Simulation summary

NiCo4Zr (F-43m)
functional: r2SCAN
ΔHf: -0.11 eV/atom

SrPdPt2O6 (Cmmm)
functional: SCAN+rVV10
ΔHf: -1.33 eV/atom

Ca3PdAu2Sn3 (P-62m)
functional: r2SCAN
ΔHf: -0.80 eV/atom

PtMgGe (Pnma)
functional: r2SCAN
ΔHf: -0.65 eV/atom

Sn2AsTe (R3m)
functional: r²SCAN+rVV10
ΔHf: -0.13 eV/atom

SrNa4Br6 (Cmcm)
functional: r²SCAN+rVV10
ΔHf: -1.96 eV/atom

YCu18Sc17O36 (P-3m1)
functional: r²SCANh
ΔHf: -2.63 eV/atom

PtTe (P63mc)
functional: r²SCAN+D4
ΔHf: -0.35 eV/atom

Cu3Ho3Sb4 (I-43d)
functional: r2SCAN
ΔHf: -0.82 eV/atom

In2S (P31m)
functional: r²SCAN+rVV10
ΔHf: -0.39 eV/atom

Ga3Ni4MgCa2 (P-4m2)
functional: r2SCAN
ΔHf: -0.37 eV/atom

BaMg2Au (Cmcm)
functional: vdW-DF3-opt2
ΔHf: -0.49 eV/atom

Bi2Ca2Sr2Se (I4/mmm)
functional: r²SCAN+rVV10
ΔHf: -1.38 eV/atom

Nd5Ga3 (I4/mcm)
functional: r2SCAN
ΔHf: -0.53 eV/atom

indium dichloride (InCl2) (Pnna)
functional: r²SCAN+rVV10
ΔHf: -1.26 eV/atom
measured: InCl2 (phase not stated): formation enthalpy -86.7 kcal/mol (298 K)

CuWTi (P4/nmm)
functional: vdW-DF2
ΔHf: -0.13 eV/atom

In2Eu3O7 (Cmc2_1)
functional: r2SCAN
ΔHf: -2.63 eV/atom

Co8Nb3Hf (R3m)
functional: r2SCAN
ΔHf: -0.11 eV/atom

V6BaO11 (P6_3/mmc)
functional: optB88-vdW
ΔHf: -2.72 eV/atom

InCd2AgO4 (I-42m)
functional: PBEsol
ΔHf: -0.92 eV/atom

CsNa2Bi (Pmmn)
functional: LDA
ΔHf: -0.43 eV/atom

CuGdBr (P-3m1)
functional: r²SCAN+rVV10
ΔHf: -1.06 eV/atom

InMg3N (Pm-3m)
functional: r2SCAN
ΔHf: -0.43 eV/atom

PbAsF7 (P-1)
functional: r²SCAN+rVV10
ΔHf: -2.49 eV/atom